First-principles data

LuCo [No. 63] | PBEsol+DMFT | calculated band-gap energy: 0.0 eV